Calculated properties

## TaVCSe2 (P3m1)
r²SCAN+rVV10 results
NN V–C separation: 2.13 Å
NN Ta–C separation: 2.20 Å
NN V–Se separation: 2.51 Å
NN Ta–Se separation: 2.60 Å

## Pb3As2Te2S4 (R-3m)
r²SCAN+rVV10 results
NN As–S separation: 2.80 Å
NN As–Te separation: 2.81 Å
NN Pb–S separation: 2.92 Å

## SrAgCl4 (Pmmn)
r²SCAN+rVV10 results
NN Ag–Cl separation: 2.39 Å
NN Sr–Cl separation: 2.97 Å

## ZnGaF6 (R-3)
DFT (r2SCAN) results
NN Ga–F separation: 1.89 Å
NN Zn–F separation: 1.94 Å

## Rb3TmNb2O8 (P-3m1)
DFT (r2SCAN) results
NN Nb–O separation: 1.79 Å
NN Tm–O separation: 2.23 Å
NN Rb–O separation: 2.66 Å

## PbCdOS (P63mc)
DFT (r2SCAN) results
NN Cd–O separation: 2.16 Å
NN Pb–O separation: 2.44 Å
NN Cd–S separation: 2.53 Å

## Ti4Fe3Pt (P4/mmm)
DFT (r2SCAN) results
NN Ti–Fe separation: 2.60 Å
NN Ti–Pt separation: 2.67 Å

## K3CrRh2Se6 (C2/m)
DFT (r2SCAN) results
NN Rh–Se separation: 2.54 Å
NN Cr–Se separation: 2.57 Å
NN K–Se separation: 3.22 Å

## La2Pd4BiAs3 (P-4m2)
DFT (r2SCAN) results
NN Pd–As separation: 2.44 Å
NN Pd–Bi separation: 2.74 Å
NN La–As separation: 3.28 Å

## ZrSnTe (I4/mmm)
DFT (r2SCAN) results
NN Sn–Sn separation: 2.90 Å
NN Zr–Te separation: 3.08 Å

## Cm2(CN2)NCl (Cmmm)
DFT (r2SCAN) results
NN C–N separation: 1.22 Å
minimum Cm–N interatomic distance: 2.27 Å
minimum Cm–Cl interatomic distance: 3.18 Å

## Rb2MnCrS4 (Fddd)
r²SCAN+rVV10 results
NN Cr–S separation: 2.18 Å
NN Mn–S separation: 2.36 Å
NN Rb–S separation: 3.40 Å